* C2/c LuNbO4(110) on P42/mmc PtS(110): r2SCAN+rVV10 work of separation 0.909 J m⁻², d_min (film–substrate) 2.07 Å, potential step due to the interface dipole -2.40 eV
* Ag(111) coating on fluorite-type CeO2(110): r2SCAN+rVV10 (remark: this method failed a lab check: a work of adhesion's change between two substrates) work of separation 0.81 J m⁻², work of adhesion W_ad (at most 2γ_metal) 0.81 J m⁻², wetting angle 110 °
* P213 CoSi(110) on P63/mmc Co(0001): r2SCAN+rVV10 work of separation 3.77 J m⁻², d_min (film–substrate) 2.20 Å, work function difference (CoSi minus Co) -0.02 eV
* Re(0001) coating on zircon-type HfSiO4(101): r2SCAN+rVV10 (remark: this method failed a lab check: a work of adhesion's change between two substrates) work of separation 1.29 J m⁻², work of adhesion W_ad (at most 2γ_metal) 1.29 J m⁻², wetting angle 127 °
* tetragonal MnGa(001) grown on cubic ZnSe(100): r2SCAN+rVV10 (remark: this method failed a lab check: work of separation) work of separation 1.78 J m⁻²
* chalcopyrite MgGeAs2(110) grown on tetragonal Ga2Te5(101): r2SCAN+rVV10 work of separation 0.89 J m⁻², d_min (film–substrate) 2.39 Å, potential step due to the interface dipole 0.19 eV
* C2/m HgCdO2(100) on F-43m TbNiSb(110): r2SCAN+rVV10 work of separation 2.22 J m⁻², d_min (film–substrate) 2.01 Å, potential step due to the interface dipole 1.10 eV
* tetragonal CdSnAs2(100) grown on trigonal Rb2PtC2(10-10): r2SCAN+rVV10 work of separation 0.25 J m⁻², d_min (film–substrate) 3.47 Å, potential step due to the interface dipole 2.22 eV
* hexagonal Zr3Al3C5(0001) grown on orthorhombic Si2N2O(010): r2SCAN+rVV10 (remark: this method failed a lab check: work of separation) work of separation 2.76 J m⁻²
* AgMg(110) coating on W-terminated tungsten carbide-type WC(0001): r2SCAN+rVV10 work of separation 3.06 J m⁻², work of adhesion W_ad (at most 2γ_metal) 2.18 J m⁻², wetting angle 0 °, film–substrate separation 2.42 Å
* cubic In2O3(110) grown on orthorhombic LiB3O5(100): r2SCAN+rVV10 work of separation 1.39 J m⁻², d_min (film–substrate) 1.40 Å, potential step due to the interface dipole -0.463 eV
* fcc Pt(111) grown on α2-Ti3Al(10-10), lattice match 3: r2SCAN+rVV10 work of separation 6.15 J m⁻², d_min (film–substrate) 2.55 Å, work function difference (Pt minus Ti3Al) 2.32 eV
* F-43m BN(110) on F-43m ScAuSn(110): r2SCAN+rVV10 work of separation 1.31 J m⁻², d_min (film–substrate) 2.16 Å, potential step due to the interface dipole 0.54 eV
* Ni(111) on Bi2O3(−101) (bismite structure): r2SCAN+rVV10 (remark: this method failed a lab check: a work of adhesion's change between two substrates) work of separation 1.12 J m⁻², work of adhesion W_ad (at most 2γ_metal) 1.12 J m⁻², wetting angle 123 °
* cubic Rb2PbCl6(111) grown on hexagonal InN(0001)A: r2SCAN+rVV10 work of separation 1.45 J m⁻², d_min (film–substrate) 1.76 Å
* cubic Ti2C(110) grown on rhombohedral RbLuSe2(10-14): r2SCAN+rVV10 (remark: this method failed a lab check: work of separation) work of separation 1.19 J m⁻²
* cubic ZnSe(110) grown on β-YSF(10-10): r2SCAN+rVV10 work of separation 0.65 J m⁻², d_min (film–substrate) 2.27 Å, potential step due to the interface dipole -0.11 eV
* orthorhombic TiGe2(010) grown on TiSi2-type RuAl2(111): r2SCAN+rVV10 (remark: this method failed a lab check: work of separation) work of separation 2.35 J m⁻²
* tetragonal ZrO2(101) grown on trigonal PtS2(0001): r2SCAN+rVV10 work of separation 0.633 J m⁻², d_min (film–substrate) 2.87 Å, potential step due to the interface dipole 0.470 eV
* Pm-3m LaAlO3(110) on I41/amd HfSiO4(101): r2SCAN+rVV10 work of separation 1.85 J m⁻², d_min (film–substrate) 2.04 Å, potential step due to the interface dipole 0.91 eV
* CuAu(101) coating on ruthenium diboride-type OsB2(210): r2SCAN+rVV10 work of separation 2.66 J m⁻², work of adhesion W_ad (at most 2γ_metal) 2.66 J m⁻², wetting angle 27 °, film–substrate separation 1.31 Å
* half-Heusler TaRuSb(110) grown on tetragonal ZrO2(100): r2SCAN+rVV10 work of separation 2.07 J m⁻², d_min (film–substrate) 1.92 Å, potential step due to the interface dipole 1.47 eV
* rhombohedral AgScO2(01-12) grown on cubic PbS(100): r2SCAN+rVV10 work of separation 0.618 J m⁻², d_min (film–substrate) 2.44 Å, potential step due to the interface dipole -0.132 eV
* M'-GdTaO4(11-1) grown on monoclinic HfO2(11-1): r2SCAN+rVV10 work of separation 2.09 J m⁻², d_min (film–substrate) 1.93 Å, potential step due to the interface dipole -0.30 eV
* R-3m AgInO2(01-12) on R-3m AgScO2(01-12): r2SCAN+rVV10 work of separation 1.95 J m⁻², d_min (film–substrate) 2.13 Å, potential step due to the interface dipole 0.450 eV
* hexagonal Mg(0001) grown on tetragonal NbPd3(112): r2SCAN+rVV10 work of separation 2.70 J m⁻², d_min (film–substrate) 2.51 Å, work function difference (Mg minus NbPd3) -1.05 eV
* C2/c Bi2Se3O10(110) on I4/mmm Bi2O2Se(103): r2SCAN+rVV10 work of separation 0.51 J m⁻², d_min (film–substrate) 2.11 Å, potential step due to the interface dipole 0.76 eV
* bct Pa(101) grown on rhombohedral Pt3Te4(0001): r2SCAN+rVV10 work of separation 2.07 J m⁻², d_min (film–substrate) 2.97 Å, work function difference (Pa minus Pt3Te4) -1.23 eV
* cubic NbN(100) grown on orthorhombic MgTe2O5(110): r2SCAN+rVV10 (remark: this method failed a lab check: work of separation) work of separation 1.35 J m⁻²
* thortveitite-type In2Si2O7(010) grown on rhombohedral Sb2Te2Se(0001): r2SCAN+rVV10 work of separation 0.51 J m⁻², d_min (film–substrate) 2.93 Å, potential step due to the interface dipole 0.87 eV
* Fm-3m YB12(110) on F-43m BeSe(110): r2SCAN+rVV10 (remark: this method failed a lab check: work of separation) work of separation 1.56 J m⁻²
* Pt(001) coating on β-NaFeO2-type LiGaO2(010): r2SCAN+rVV10 (remark: this method failed a lab check: a work of adhesion's change between two substrates) work of separation 1.67 J m⁻², work of adhesion W_ad (at most 2γ_metal) 1.67 J m⁻², wetting angle 109 °